{"compound": "Mg₂Pt₃O₈", "space_group": "C2/m", "system": "vacancy on the Pt sublattice, site 2a at 0 0 0, in equilibrium with the phases into which the crystal would decompose", "method": "r2SCAN with HSE06 band edges", "remark": "further charges may be stable", "charge-state -1 formation energy (EF at the VB maximum) [eV]": 4.44, "charge-state -2 formation energy (EF at the VB maximum) [eV]": 4.96, "charge-state -3 formation energy (EF at the VB maximum) [eV]": 7.30, "charge-state -4 formation energy (EF at the VB maximum) [eV]": 10.42}
{"compound": "YZr₂NiCu₂Al₃", "space_group": "Amm2", "method": "r2SCAN", "formation enthalpy [eV atom⁻¹]": -0.5}
{"compound": "CsTlHg₂Cl₆", "space_group": "C2/c", "method": "r2SCAN+rVV10", "mean Bader charge on cesium atoms [e]": 0.87, "mean Bader charge on thallium atoms [e]": 0.72, "mean Bader charge on mercury atoms [e]": 0.91, "mean Bader charge on chlorine atoms [e]": -0.57}
{"compound": "Y₅Pd₂Pt", "space_group": "I4/mcm", "method": "r2SCAN", "interstitial electron count per f.u.": 0.02}
{"compound": "CuAg₅Ga₄", "space_group": "C2/m", "method": "r2SCAN", "reflectivity at 450 nm [%]": 77, "reflectivity at 550 nm [%]": 78, "reflectivity at 633 nm [%]": 78, "reflectivity at 650 nm [%]": 78}
{"compound": "Na₂MnInCl₆", "space_group": "R3", "method": "r2SCAN+U+rVV10", "average volume per atom [Å³/atom]": 24}
{"compound": "Ti₃MoCo₂Si₃", "space_group": "Amm2", "system": "+1% biaxial strain in the (001) plane", "method": "HSE06", "calculated E_gap [eV]": 0.0}
{"compound": "Sr₂Ir₅Ge₄", "space_group": "Fmmm", "method": "r2SCAN", "optical absorption per unit volume of a small spherical particle in water between 400 and 700 nm [μm²/μm³]": 21, "optical absorption per unit volume of a small spherical particle in water between 700 and 1350 nm [μm²/μm³]": 4.6}
{"compound": "Pt₂Ni₃TiAl₆", "space_group": "Amm2", "method": "r2SCAN", "N(E) within ~0.4 eV of EF [states/eV per atom]": 0.435}
{"compound": "Zr₄Cu₃Zn", "space_group": "P4/mmm", "method": "r2SCAN", "formation enthalpy [eV atom⁻¹]": -0.2}
{"compound": "perovskite strontium cobaltate", "system": "j: 1.05, double counting: following, bands: r2scan, kelvin: 600", "method": "r2SCAN+DMFT at 600 K with J = 1.05 eV, paramagnetic", "paramagnetic DMFT band gap [eV]": 0.0, "largest long-time local moment (z component, paramagnetic DMFT) [μB]": 1.03, "maximum root-mean-square z component of the instantaneous local moment in DMFT [μB]": 1.65}
{"compound": "Ni3PtSi2", "space_group": "P4mm", "system": "(100) surface, ending in Ni2Si over NiPtSi", "method": "r2SCAN", "electron work function [eV]": 4.8}
{"compound": "GdLu₃S₆", "space_group": "P2₁/m", "method": "r2SCAN", "B0 [GPa]": 80}
{"compound": "BaSr₆Mg₆", "space_group": "Immm", "method": "r2SCAN", "average Bader volume of Ba [Å³]": 41.6, "average Bader volume of Sr [Å³]": 29.7, "average Bader volume of Mg [Å³]": 50.0}
{"compound": "MgCr3(SO4)6", "space_group": "P1", "method": "HSE06", "calculated E_gap [eV]": 1.1}
{"compound": "amorphous Si38Al33Hf29 oxide", "method": "r2SCAN+rVV10", "remark": "a learned potential made the glass", "density [g/cm³]": 4.752, "Young's modulus of elasticity [GPa]": 112, "average cation CN": 4.81, "average bond distance [Å]": 1.864, "per-atom formation energy [eV atom⁻¹]": -3.23}
{"compound": "Sc5Ni2Ag", "space_group": "I4/mcm", "method": "r2SCAN", "interstitial electron count per f.u.": 0.08}
{"compound": "SrMgAg₂In₂", "space_group": "P3̄m1", "method": "HISS", "minimum optical phonon frequency ω_min at the Γ point (imaginary modes negative) [cm⁻¹]": 47.99}
{"compound": "Ba₃Mg₄Ga₄", "space_group": "Immm", "method": "r2SCAN", "worst-axis resistivity scaling figure of merit ρ0 × λ [×10⁻¹⁶ Ω m²]": 44.3}
{"compound": "Ag2InAlO4", "space_group": "P-3m1", "system": "In on Ag's site, in equilibrium with the phases into which the crystal would decompose", "method": "r2SCAN with HSE06 band edges", "remark": "further charges may be stable", "formation energy (EF = Eg/2) [eV]": 3.03}
{"compound": "YRh2Ga", "space_group": "R-3m", "method": "r2SCAN", "position of the reflectivity dip [nm]": 700, "reflectivity at the bottom of the spectral dip [%]": 59}
{"compound": "D019 Fe₃Ga", "method": "PBEsol+DMFT", "largest screened d-shell local moment in the paramagnetic phase [μB]": 1.671, "instantaneous d-shell moment (maximum over sites) [μB]": 2.289}
{"compound": "Ag₂FeSnS₄", "space_group": "Fmm2", "method": "HSE06", "calculated E_gap [eV]": 1.8}
{"compound": "Al₄SnSb", "space_group": "P4/mmm", "method": "PBEsol", "minimum optical phonon frequency ω_min at the Γ point (imaginary modes negative) [cm⁻¹]": 49.49, "ρph(300 K) in the ab plane [μΩ·cm]": 23.51, "ρc (phonon-limited, 300 K) [μΩ·cm]": 13.21, "electron-phonon coupling strength λ": 1.039, "average distance an electron travels between collisions at 300 K [nm]": 5.084}